Calculated properties

orthorhombic YAgGa (space group #44) / DFT-r2SCAN / energy above the convex hull: 0.0 meV per atom / crystal binding energy relative to isolated atoms: 3.85 eV/atom / DOS at the Fermi level: 0.37 per eV per atom / bare electronic specific heat coefficient γ: 2.61 mJ/(mol K²) / ρ: 7.06 g cm⁻³
tetragonal Fe4NiPt5 (space group #123) / DFT-r2SCAN / energy above the convex hull: 31 meV per atom / crystal binding energy relative to isolated atoms: 5.47 eV/atom / DOS at the Fermi level: 0.79 per eV per atom / bare electronic specific heat coefficient γ: 18.7 mJ/(mol K²) / ρ: 15.19 g cm⁻³ / SOC-corrected formation energy: -0.283 eV/atom
La3Sn2O (space group Pnma) / DFT-r2SCAN / energy above the convex hull: 74 meV per atom / crystal binding energy relative to isolated atoms: 5.15 eV/atom / DOS at the Fermi level: 0.37 per eV per atom / bare electronic specific heat coefficient γ: 5.22 mJ/(mol K²) / ρ: 6.01 g cm⁻³ / SOC-corrected formation energy: -1.626 eV/atom
orthorhombic Ca6Ag5 (space group #71) / DFT-r2SCAN / energy above the convex hull: 52 meV per atom / crystal binding energy relative to isolated atoms: 2.68 eV/atom / DOS at the Fermi level: 0.78 per eV per atom / bare electronic specific heat coefficient γ: 20.1 mJ/(mol K²) / ρ: 4.34 g cm⁻³
orthorhombic Nb8Al (space group #69) / DFT-r2SCAN / energy above the convex hull: 54 meV per atom / crystal binding energy relative to isolated atoms: 6.18 eV/atom / DOS at the Fermi level: 0.94 per eV per atom / bare electronic specific heat coefficient γ: 19.89 mJ/(mol K²) / ρ: 7.98 g cm⁻³
rhombohedral NiBrF2 (space group #166) / r2SCAN+U+rVV10 / energy above the convex hull: 218 meV per atom / DOS at the Fermi level: 0.28 per eV per atom / bare electronic specific heat coefficient γ: 2.60 mJ/(mol K²) / ρ: 4.24 g cm⁻³
rhombohedral Ni3Co3Se8 (space group #166) / DFT-r2SCAN / energy above the convex hull: 0.0 meV per atom / crystal binding energy relative to isolated atoms: 3.83 eV/atom / DOS at the Fermi level: 0.48 per eV per atom / bare electronic specific heat coefficient γ: 15.8 mJ/(mol K²) / ρ: 6.85 g cm⁻³
rhombohedral Sc4Ag2InAl (space group #166) / DFT-r2SCAN / energy above the convex hull: 10 meV per atom / crystal binding energy relative to isolated atoms: 3.88 eV/atom / DOS at the Fermi level: 0.60 per eV per atom / bare electronic specific heat coefficient γ: 11.36 mJ/(mol K²) / ρ: 5.41 g cm⁻³
orthorhombic BaInAs (space group #62) / r2SCAN+rVV10 / energy above the convex hull: 0.0 meV per atom / crystal binding energy relative to isolated atoms: 3.66 eV/atom / DOS at the Fermi level: 0.08 per eV per atom / bare electronic specific heat coefficient γ: 0.54 mJ/(mol K²) / ρ: 5.73 g cm⁻³
tetragonal Ca5Pt2Au (space group #140) / DFT-r2SCAN / energy above the convex hull: 0.0 meV per atom / crystal binding energy relative to isolated atoms: 3.99 eV/atom / DOS at the Fermi level: 0.58 per eV per atom / bare electronic specific heat coefficient γ: 10.88 mJ/(mol K²) / ρ: 6.22 g cm⁻³ / SOC-corrected formation energy: -0.815 eV/atom
Sc4Pd2Pt3 (space group C2/m) / DFT-r2SCAN / energy above the convex hull: 97 meV per atom / crystal binding energy relative to isolated atoms: 5.68 eV/atom / DOS at the Fermi level: 0.54 per eV per atom / bare electronic specific heat coefficient γ: 11.52 mJ/(mol K²) / ρ: 10.41 g cm⁻³ / SOC-corrected formation energy: -1.069 eV/atom
orthorhombic CaNiGeSi (space group #63) / DFT-r2SCAN / energy above the convex hull: 0.0 meV per atom / crystal binding energy relative to isolated atoms: 4.45 eV/atom / DOS at the Fermi level: 0.38 per eV per atom / bare electronic specific heat coefficient γ: 3.56 mJ/(mol K²) / ρ: 4.80 g cm⁻³
monoclinic Sr2Pd2Ga (space group #15) / DFT-r2SCAN / energy above the convex hull: 0.0 meV per atom / crystal binding energy relative to isolated atoms: 3.64 eV/atom / DOS at the Fermi level: 0.23 per eV per atom / bare electronic specific heat coefficient γ: 2.65 mJ/(mol K²) / ρ: 6.34 g cm⁻³
rhombohedral Ca4Ag3Sn (space group #166) / DFT-r2SCAN / energy above the convex hull: 35 meV per atom / crystal binding energy relative to isolated atoms: 2.96 eV/atom / DOS at the Fermi level: 0.44 per eV per atom / bare electronic specific heat coefficient γ: 8.24 mJ/(mol K²) / ρ: 4.85 g cm⁻³ / SOC-corrected formation energy: -0.434 eV/atom
tetragonal Mg3Ag4Al (space group #139) / DFT-r2SCAN / energy above the convex hull: 0.0 meV per atom / crystal binding energy relative to isolated atoms: 2.71 eV/atom / DOS at the Fermi level: 0.21 per eV per atom / bare electronic specific heat coefficient γ: 4.00 mJ/(mol K²) / ρ: 6.33 g cm⁻³
cubic ScNiCu4 (space group #216) / DFT-r2SCAN / energy above the convex hull: 61 meV per atom / crystal binding energy relative to isolated atoms: 4.19 eV/atom / DOS at the Fermi level: 0.77 per eV per atom / bare electronic specific heat coefficient γ: 10.86 mJ/(mol K²) / ρ: 7.68 g cm⁻³